DFT results

Task: estimate the HSE06 result for Ca4MgCdP2As2 (space group Cm) (+0.5% biaxial strain in the (001) plane).
Answer: calculated band gap 2.0 eV

In experiments on BiAlO3 (perovskite, R3c), the density is 8.201 g/cm³ (from unit-cell volume).
Task: estimate the r²SCAN result for BiAlO3 (space group Pnma).
Answer: energy above hull 73 meV/atom, cohesive energy 5.12 eV/atom, density 8.71 g/cm³ and formation energy with spin-orbit coupling -2.141 eV/atom

Task: estimate the HSE06+BSE result for AlB2N3 (space group Imm2) (-1.5% uniaxial strain along [010]).
Answer: refractive index at 589 nm with excitons 2.161

Task: estimate the r2SCAN+rVV10 result for BaCdSbF (space group P4/nmm) (at 300 K).
Answer: lattice thermal conductivity 2.5 W/(m K), isotopically pure lattice thermal conductivity 2.5 W/(m K), lattice thermal conductivity in 100 nm grains 1.7 W/(m K), lattice thermal diffusivity 1.6 mm²/s, isochoric heat capacity 1.57 MJ/(m³ K) and heat capacity weighted anharmonic linewidth percent of frequency 2.8

Q: What does r²SCAN give for Zr6CoZn2 (space group P-62m)?
A: The shear modulus is 38.6 GPa, the Young's modulus is 103 GPa, the Poisson ratio is 0.33, the density is 6.92 g/cm³, the hydrostatic bulk modulus is 104 GPa and the universal anisotropy index is 0.38.

Q: What does r2SCAN+U give for Mg2FeRuO6 (space group R3)?
A: The effective density of valence states at 300 K is 4.2e+20 per cm³, the distance to the next valence band of its spin is 0.15 eV and the distance to the valence top of the other spin is 0.35 eV.

Task: estimate the r2SCAN with HSE06 band edges result for Ca vacancy in Ca3Cu2Zn2As4 (space group P-3m1) (site 2c at 0 0 0.27, in the growth that favours it most).
Answer: formation energy with Fermi level at valence band top (charge 0) 0.40 eV, formation energy with Fermi level at valence band top (charge -1) 0.41 eV and formation energy with Fermi level at valence band top (charge -2) 0.45 eV

Q: What does r²SCAN give for Ni3Rh2 (space group I4/mmm)?
A: The states at the Fermi level is 0.91 per eV per atom.

Q: What does r²SCAN give for ZrPdCuAl (space group P-6m2)?
A: The resistivity times mean free path along worst axis is 23.2 ×10⁻¹⁶ Ω m².

Q: What does the learned potential PET-MAD (at r2SCAN's structures) give for TaCuAl (space group Amm2)?
A: The formation energy by a learned potential is -0.296 eV per atom, the height above the mixture of other formulas by a learned potential is -4 meV per atom and the pressure by a learned potential at DFT's cell is -0.4 GPa.

Q: What does rSCAN give for Cu4ZnCdO8 (space group F-43m)?
A: The net magnetic moment is 0.6 μB per atom.

Task: estimate the r²SCAN result for LaCuAl5 (space group P4/mmm).
Answer: reflectance (450 nm) 63 %, reflectance (550 nm) 65 %, reflectance (633 nm) 59 % and reflectance (650 nm) 58 %

Q: What does HSE06 give for CuInSnTe4 (space group I-4)?
A: The lowest optical phonon at the zone centre (negative if imaginary) is 49.65 cm⁻¹.

Q: What does r2SCAN+rVV10 and r2SCAN give for AlAsS4 (space group I222)?
A: The electron Frohlich coupling is 0.840, the electron polaron binding is 43 meV, the electron polaron mass is 1.1 m_e, the hole Frohlich coupling is 1.13, the hole polaron binding is 57 meV and the hole polaron mass is 2.2 m_e.

Task: estimate the r²SCAN result for KNaTiO3 (space group C2/c).
Answer: volume 14 Å³ per atom

Q: What does r²SCAN give for barium tetragermanate-type BaSi4O9 (space group P321)?
A: The mean Bader charge (Ba) is 1.70 e, the mean Bader charge (Si) is 3.33 e and the mean Bader charge (O) is -1.67 e.

Q: What does r2SCAN + spin-orbit coupling give for Cs3Ca2PaS6 (space group C2/m)?
A: The valence spin splitting is 0.00 meV, the valence spin splitting coefficient α is 0.00 eV Å, the conduction spin splitting is 0.00 meV and the conduction spin splitting coefficient α is 0.00 eV Å.

Q: What does r²SCAN give for Cu3Ag (space group C2/m)?
A: The formation energy is 0.1 eV per atom.

Q: What does HSE06 give for Bi2NbO5F (space group Pca21)?
A: The electronic permittivity is 5.20, the refractive index is 2.28, the birefringence is 0.177, the reflectance below the gap is 0.152 and the electronic polarisability is 17.1 Å³ per formula unit.

Task: estimate the HSE06 + spin-orbit coupling result for delafossite-type copper tantalum nitride.
Answer: undoped Seebeck coefficient (a, 900 K) -117 μV/K and undoped Seebeck coefficient (c, 900 K) -128 μV/K

Q: What does r2SCAN+rVV10 and r2SCAN give for Sr2CaP2 (space group Cmc21) (remark: signs depend on the cell's orientation)?
A: The piezoelectric strain coefficient (d15) is 8.8 pC/N, the piezoelectric strain coefficient (d24) is -2.8 pC/N, the piezoelectric strain coefficient (d31) is 3.2 pC/N, the piezoelectric strain coefficient (d32) is -4.3 pC/N and the piezoelectric strain coefficient (d33) is 2.6 pC/N.

Experimentally, PuOCl (tetragonal, P4/nmm) has a formation enthalpy of -223.6 kcal/mol.
Task: estimate the r2SCAN+rVV10 result for plutonium oxychloride (space group R-3m).
Answer: formation energy -3.1 eV per atom

Q: What does r2SCAN+U give for PbCrF4 (space group I4/mcm)?
A: The energy above hull is 38 meV/atom, the density is 6.08 g/cm³ and the formation energy with spin-orbit coupling is -2.583 eV/atom.

Task: estimate the r²SCAN result for TaAlB (space group Cmcm).
Answer: density 9.73 g/cm³, energy above competing phases 58 meV/atom, cohesive energy 6.46 eV/atom and states at Fermi level 0.32 per eV per atom